First-principles data

tetragonal Au₂GeSnSr (P4/nmm); r2SCAN; modulus of elasticity in shear 25.0 GPa; Young's modulus 67.5 GPa; Poisson's ratio σ 0.35; volumetric mass density 9.64 g/cm³; B 74.0 GPa; universal anisotropy index (5G_V/GR + KV/KR − 6) 0.14
La3Mg2Sn (Cmmm); r2SCAN; modulus of elasticity in shear 19.1 GPa; Young's modulus 49.4 GPa; Poisson's ratio σ 0.29; volumetric mass density 5.18 g/cm³; B 39.1 GPa; universal anisotropy index (5G_V/GR + KV/KR − 6) 3.9
triclinic C₈H₈N₂S (P1̄); r²SCAN+rVV10; modulus of elasticity in shear 5.9 GPa; Young's modulus 15.2 GPa; Poisson's ratio σ 0.28; volumetric mass density 1.46 g/cm³; B 10.9 GPa; universal anisotropy index (5G_V/GR + KV/KR − 6) 5.5
orthorhombic F₇IPb₄ (Cmcm); r2SCAN; modulus of elasticity in shear 16.9 GPa; Young's modulus 44.7 GPa; Poisson's ratio σ 0.33; volumetric mass density 7.90 g/cm³; B 41.7 GPa; universal anisotropy index (5G_V/GR + KV/KR − 6) 0.46
tetragonal BiIn₂Se₄ (P4/nnc); r²SCAN+rVV10; modulus of elasticity in shear 15.4 GPa; Young's modulus 37.5 GPa; Poisson's ratio σ 0.22; volumetric mass density 6.00 g/cm³; B 21.1 GPa; universal anisotropy index (5G_V/GR + KV/KR − 6) 0.82
orthorhombic N₂Zr₃ (Immm); r2SCAN; modulus of elasticity in shear 113 GPa; Young's modulus 283 GPa; Poisson's ratio σ 0.25; volumetric mass density 6.84 g/cm³; B 192 GPa; universal anisotropy index (5G_V/GR + KV/KR − 6) 0.11
trigonal MoO₆Sc₂ (P321); r2SCAN; modulus of elasticity in shear 71 GPa; Young's modulus 186 GPa
orthorhombic MnS₄Sb₂ (Pnma); r2SCAN; modulus of elasticity in shear 19.1 GPa; Young's modulus 47.2 GPa; Poisson's ratio σ 0.24; volumetric mass density 4.38 g/cm³; B 26.7 GPa; universal anisotropy index (5G_V/GR + KV/KR − 6) 1.2 [experimental value: density = 4.512 g/cm³ (single crystal, 295 K, X-ray density, single-crystal X-ray diffraction)]
Ga7AsN6 (R3); r2SCAN; modulus of elasticity in shear 96 GPa; Young's modulus 241 GPa
Mg3PdPt12 (P4/mmm); r2SCAN; modulus of elasticity in shear 84.9 GPa; Young's modulus 225 GPa; Poisson's ratio σ 0.33; volumetric mass density 17.3 g/cm³; B 217 GPa; universal anisotropy index (5G_V/GR + KV/KR − 6) 0.42
KTlBr2 (P4/mmm); r²SCAN+rVV10; modulus of elasticity in shear 7.8 GPa; Young's modulus 20.7 GPa; Poisson's ratio σ 0.33; volumetric mass density 4.72 g/cm³; B 19.9 GPa; universal anisotropy index (5G_V/GR + KV/KR − 6) 5.7
Gd2CF2 (P-3m1); r2SCAN; modulus of elasticity in shear 67.6 GPa; Young's modulus 170 GPa; Poisson's ratio σ 0.26; volumetric mass density 7.84 g/cm³; B 119 GPa; universal anisotropy index (5G_V/GR + KV/KR − 6) 0.13
monoclinic ClFeLiMoO₄ (P2₁/m); r²SCAN+U; modulus of elasticity in shear 24.7 GPa; Young's modulus 64.9 GPa; Poisson's ratio σ 0.31; volumetric mass density 3.47 g/cm³; B 54.8 GPa; universal anisotropy index (5G_V/GR + KV/KR − 6) 0.83
tetragonal Ag₅Au₄ (I4/mmm); r2SCAN; modulus of elasticity in shear 27.6 GPa; Young's modulus 77.1 GPa; Poisson's ratio σ 0.40; volumetric mass density 14.1 g/cm³; B 125 GPa; universal anisotropy index (5G_V/GR + KV/KR − 6) 1.1
rhombohedral As₄BaCa₆O₁₇ (R3̄m); r2SCAN; modulus of elasticity in shear 39.2 GPa; Young's modulus 103 GPa; Poisson's ratio σ 0.31; volumetric mass density 4.00 g/cm³; B 90.6 GPa; universal anisotropy index (5G_V/GR + KV/KR − 6) 0.30
monoclinic AsNa (P2₁/c); r²SCAN+rVV10; modulus of elasticity in shear 16 GPa; Young's modulus 42 GPa